## Ga3CoTi2 (No. 194)
r²SCAN results
Ti 3d contribution to N(EF) in states per eV per Ti atom: 0.65
Co 3d contribution to N(EF) in states per eV per Co atom: 0.57
Ga 4s contribution to N(EF) in states per eV per Ga atom: 0.014
Ga 4p contribution to N(EF) in states per eV per Ga atom: 0.11

## Cu5Y6 (No. 71)
r²SCAN results
Y 4d contribution to N(EF) in states per eV per Y atom: 0.88
Cu 3d contribution to N(EF) in states per eV per Cu atom: 0.11

## IrRu2 (No. 63)
r²SCAN results
Ru 4d contribution to N(EF) in states per eV per Ru atom: 0.78
Ir 5d contribution to N(EF) in states per eV per Ir atom: 0.66

## MnSbTe4 (C2/m)
r2SCAN+rVV10 results
Mn 3d contribution to N(EF) in states per eV per Mn atom: 0.32
Sb 5s contribution to N(EF) in states per eV per Sb atom: 0.16
Sb 5p contribution to N(EF) in states per eV per Sb atom: 0.11
Te 5s contribution to N(EF) in states per eV per Te atom: 0.014
Te 5p contribution to N(EF) in states per eV per Te atom: 0.54

## PtPd5Sr4P6 (No. 71)
r²SCAN results
Sr 4d contribution to N(EF) in states per eV per Sr atom: 0.17
Pd 4d contribution to N(EF) in states per eV per Pd atom: 0.29
Pt 5d contribution to N(EF) in states per eV per Pt atom: 0.66
P 3p contribution to N(EF) in states per eV per P atom: 0.29

## Ag4Ca2Ba (No. 71)
r²SCAN results
Ba 5d contribution to N(EF) in states per eV per Ba atom: 0.60
Ca 3d contribution to N(EF) in states per eV per Ca atom: 0.41
Ag 4d contribution to N(EF) in states per eV per Ag atom: 0.024

## Pt2ZrIn (P63/mmc)
r²SCAN results
Pt 5d contribution to N(EF) in states per eV per Pt atom: 0.22
Zr 4d contribution to N(EF) in states per eV per Zr atom: 0.81
In 5s contribution to N(EF) in states per eV per In atom: 0.029
In 5p contribution to N(EF) in states per eV per In atom: 0.55

## AgTlSbTe3 (No. 11)
r2SCAN+rVV10 results
Te 5p contribution to N(EF) in states per eV per Te atom: 0.60

## sodium nitride (Na3N) (No. 62)
r²SCAN results
N 2p contribution to N(EF) in states per eV per N atom: 0.13

## EuNi5P3 (Cmcm)
r²SCAN results
Eu 5d contribution to N(EF) in states per eV per Eu atom: 0.37
Eu 4f contribution to N(EF) in states per eV per Eu atom: 0.52
Ni 3d contribution to N(EF) in states per eV per Ni atom: 0.54
P 3p contribution to N(EF) in states per eV per P atom: 0.31

## Sn2Pt2La (No. 11)
r²SCAN results
La 5d contribution to N(EF) in states per eV per La atom: 0.76
La 4f contribution to N(EF) in states per eV per La atom: 0.11
Pt 5d contribution to N(EF) in states per eV per Pt atom: 0.27
Sn 5s contribution to N(EF) in states per eV per Sn atom: 0.046
Sn 5p contribution to N(EF) in states per eV per Sn atom: 0.39

## BaGeF (No. 166)
r²SCAN results
Ba 5d contribution to N(EF) in states per eV per Ba atom: 0.025
Ge 4s contribution to N(EF) in states per eV per Ge atom: 0.003
Ge 4p contribution to N(EF) in states per eV per Ge atom: 0.046
F 2p contribution to N(EF) in states per eV per F atom: 0.002